Calculated properties

PBE0 gives Mg2Pb in Fm-3m a volume of the conventional unit cell of 318.4 Å³ and a number of formula units Z of 4. r2SCAN gives Al1 W1 in Pmma a volume of the conventional unit cell (4 atoms) of 61.06 Å³. PBE gives Fe2 O6 Pb1 Sn1 in P4/mmm a volume of the conventional unit cell of 115.0 Å³ and a number of formula units Z of 1. r2SCAN gives O7 Pb2 Sr3 in I4/mmm a volume of the conventional unit cell of 379.5 Å³ and a number of atoms in the cell of 24. PBE gives Ge1 O4 Si1 in I-4 a volume of the conventional unit cell of 191.2 Å³ and a number of atoms in the cell of 12. PBEsol gives In1 La2 Ni4 Si3 in P-4m2 a volume of the conventional unit cell of 166.9 Å³ and a number of atoms in the cell of 10. MACE-MPA-0 (machine-learned potential) predicts that rock-salt NaCl in Fm-3m has a volume of the conventional unit cell of 186.5 Å³ and a number of atoms in the cell of 8. PBE predicts that Ce1 Eu1 Pt2 in Fm-3m has a volume of the conventional unit cell (16 atoms) of 367.7 Å³. r²SCAN+rVV10 predicts that O5 Si2 Zn1 in P2/c has a volume of the conventional unit cell of 457.9 Å³, a number of formula units Z of 4 and a volume per atom of 14.31 Å³. r2SCAN gives BaTaN2 in P4/nmm a volume of the conventional unit cell (Z = 2) of 137.8 Å³. SCAN gives B6 Cl1 K3 O10 in R3m a volume of the conventional unit cell (hexagonal axes, Z = 3) of 770.4 Å³ and a volume per atom of 12.84 Å³. SevenNet-l3i5 (machine-learned potential) predicts that TiTaAl4 in Amm2 has a volume of the conventional unit cell of 192.6 Å³, a number of atoms in the cell of 12 and a volume per atom of 16.05 Å³. HSEsol gives CsBa2SnS4Cl in P21/c a volume of the conventional unit cell of 1087 Å³, a number of formula units Z of 4 and a volume per atom of 30.20 Å³. PET-MAD-S 1.6 (machine-learned potential) gives PtGeTe in Pca21 a volume of the conventional unit cell of 250.9 Å³ and a number of formula units Z of 4. PBE predicts that Ir1 Sc1 Zn2 in F-43m has a volume of the conventional unit cell of 253.9 Å³ and a number of formula units Z of 4. r2SCAN gives Au3 Cu1 in Pm-3m a volume of the conventional unit cell of 64.65 Å³ and a number of formula units Z of 1. SevenNet-0 (machine-learned potential) gives Au2 Ge2 Sc3 Zn2 in Cm a volume of the conventional unit cell (18 atoms) of 327.5 Å³ and a volume per atom of 18.19 Å³. r2SCAN predicts that C1 Ge6 Si5 in P3m1 has a volume of the conventional unit cell (Z = 1) of 238.5 Å³ and a volume per atom of 19.87 Å³. r²SCAN+U predicts that Li1 Mn1 O4 V1 in P4122 has a volume of the conventional unit cell (28 atoms) of 294.0 Å³. r2SCAN gives Cd3 In2 O8 Sn1 in Cm a volume of the conventional unit cell (Z = 2) of 402.1 Å³. WC gives C1 N5 Ti6 in P-3m1 a volume of the conventional unit cell (12 atoms) of 113.9 Å³ and a volume per atom of 9.488 Å³. PBE+D3(BJ) predicts that Mo4 S1 Se4 Te3 in P3m1 has a volume of the conventional unit cell of 251.6 Å³ and a number of formula units Z of 1. PET-OMat-S (machine-learned potential) predicts that Co1 Ni2 Pt1 Si2 in P3m1 has a volume of the conventional unit cell (Z = 1) of 70.78 Å³ and a volume per atom of 11.80 Å³. LDA predicts that Hf1 Mo1 Ta1 W1 in P4mm has a volume of the conventional unit cell (Z = 1) of 66.69 Å³. WC predicts that Cu3Au-type PdCu3 has a volume of the conventional unit cell of 49.36 Å³ and a number of atoms in the cell of 4. HSE06 predicts that B2 Ga2 Na2 O7 in Ama2 has a volume of the conventional unit cell (52 atoms) of 630.8 Å³. r²SCAN+SOC predicts that Br6 Ca1 Cs1 La1 in P312 has a volume of the conventional unit cell (9 atoms) of 397.2 Å³. r²SCAN+rVV10 gives K1 Na2 Rb1 S2 in P4mm a volume of the conventional unit cell of 158.0 Å³ and a number of atoms in the cell of 6. SevenNet-l3i5 (machine-learned potential) gives Fe5 Ni6 Pd1 in Immm a volume of the conventional unit cell of 278.2 Å³ and a number of formula units Z of 2. MACE-MPA-0 (machine-learned potential) gives Ca2 Ge1 O6 Si1 in Pmc21 a volume of the conventional unit cell of 268.2 Å³ and a number of formula units Z of 2. r2SCAN predicts that A15 V3As in Pm-3n has a volume of the conventional unit cell (8 atoms) of 104.1 Å³. PBEsol predicts that Ga3 P2 Sb1 in P3m1 has a volume of the conventional unit cell of 136.5 Å³ and a number of formula units Z of 1.